Calculated properties

Formula & Space group & Theory & Result \\
\hline
Sc4RhCu2Sn & R-3m & PET-OMat-S (machine-learned potential) & unit-cell volume (hexagonal axes) 445.3 Å³; number of atoms in the cell 24 \\
Al₅Ni₂RuTi₂ & P4/mmm, #123 & PBEsol & unit-cell volume (10 atoms) 137.2 Å³ \\
YbOsIrB2 & C2/c & r²SCAN & unit-cell volume 290.8 Å³; number of formula units Z 4 \\
Pb₂Sn₂TiTa₁₁ & C2, #5 & SevenNet-0 (machine-learned potential) & unit-cell volume 611.6 Å³; number of atoms in the cell 32 \\
galena (PbS) & - & LDA & unit-cell volume (8 atoms) 199.3 Å³; volume per atom 24.91 Å³ \\
Zr₄HfS₃Se₇ & P3m1, #156 & HSE06+D3(BJ) & unit-cell volume 345.2 Å³; number of formula units Z 1 \\
Cu₁₂AsSe₅ & P1, #1 & PBEsol & unit-cell volume (36 atoms) 572.8 Å³ \\
Sr₃BaAsSe₂I & Pm, #6 & B3LYP & unit-cell volume (8 atoms) 287.7 Å³ \\
FeV₈ & I4/mmm, #139 & r²SCAN & unit-cell volume (18 atoms) 232.9 Å³; volume per atom 12.94 Å³ \\
Cu₃Au & P6₃/mmc, #194 & MACE-MPA-0 (machine-learned potential) & unit-cell volume 108.8 Å³; number of formula units Z 2 \\
EuHfZr2N4 & R-3m & r²SCAN & unit-cell volume (hexagonal axes) 308.2 Å³; number of atoms in the cell 24 \\
AlCuScLi & F4̄3m, #216 & r²SCAN & unit-cell volume 240.4 Å³; number of atoms in the cell 16 \\
GaTlSe₂ & I4/mcm, #140 & PET-MAD-S 1.6 (machine-learned potential) & unit-cell volume 426.3 Å³; number of atoms in the cell 16 \\
Zr₂Y₃N₄ & P3̄m1, #164 & OFR2 & unit-cell volume (Z = 1) 134.8 Å³ \\
BiScO3 & R-3c & PET-OMat-S (machine-learned potential) & unit-cell volume (hexagonal axes, 30 atoms) 403.3 Å³ \\
Cu₃NaO₂ & R3̄m, #166 & vdW-DF & unit-cell volume (hexagonal axes, Z = 3) 284.8 Å³ \\
In3Al2NSb4 & C2 & PBEsol & unit-cell volume 538.1 Å³; number of atoms in the cell 20 \\
NiAuIn4 & P4/mmm & OFR2 & unit-cell volume (Z = 1) 126.6 Å³ \\
GaInAg₂O₄ & P2/m, #10 & PBE & unit-cell volume 112.1 Å³; number of formula units Z 1 \\
VNbTa₂O₁₀ & Pm, #6 & PBEsol & unit-cell volume 233.9 Å³; number of formula units Z 1 \\
AgCuPtS2 & P-4m2 & r2SCAN+rVV10 & unit-cell volume 1407 Å³; number of atoms in the cell 80 \\
SnSi₇ & Amm2, #38 & RPBE & unit-cell volume 361.9 Å³; number of atoms in the cell 16 \\
ZnSrBa₂ & P4mm, #99 & HSEsol+SOC & unit-cell volume (4 atoms) 181.2 Å³ \\
CoAu2AgSn4 & P2/m & PBEsol & unit-cell volume (8 atoms) 165.1 Å³; volume per atom 20.64 Å³ \\
Pd₇Pt₃Fe₂ & C2/m, #12 & PBEsol & unit-cell volume (24 atoms) 342.8 Å³ \\
Mn₂N & Pnnm, #58 & PET-OMat-S (machine-learned potential) & unit-cell volume (6 atoms) 58.64 Å³ \\
Zn₂AgTa & P4/mmm, #123 & r²SCAN & unit-cell volume 62.48 Å³; number of formula units Z 1 \\
Hg₂Cd₃Se₅ & I4̄m2, #119 & MS1 & unit-cell volume 585.8 Å³; number of formula units Z 2 \\
beta-tin Ge & I4₁/amd, #141 & PET-OMat-S (machine-learned potential) & unit-cell volume (4 atoms) 77.38 Å³; volume per atom 19.35 Å³ \\
NiCo₂ & P3̄m1, #164 & LDA & unit-cell volume (Z = 1) 30.11 Å³ \\
IrMnCrTi & F4̄3m, #216 & r²SCAN & unit-cell volume (16 atoms) 228.6 Å³; volume per atom 14.29 Å³ \\
CsCl-type CuSc & - & LDA & unit-cell volume (Z = 1) 31.74 Å³ \\